Formula; Space group; Case; Theory; Remark; Result
c-In2O3; -; In vacancy neighboring Mg substituting for In; hybrid DFT (HSE06); the host may rearrange around v_In(+1); association energy (Mg_{In}′ + V_{In}^• ⇌ (Mg_{In}-V_{In})^×, positive if bound) 1.15 eV
Ag2Ga2TeSe3; C2; N on Se's site, site 2b at 0 0.26 0.5, in the growth that favours it most; r²SCAN+rVV10 with HSE06 band edges; -; formation energy for E_F in the middle of the band gap 2.31 eV